Calculated properties

Ti₂CBr₂ in P3̄m1, trigonal by r2SCAN+rVV10 -> unit cell volume 85.65 Å³, number of atoms in the cell 5
PdAu₃Sn in P3m1, trigonal by r2SCAN -> unit cell volume 98.31 Å³, number of atoms in the cell 5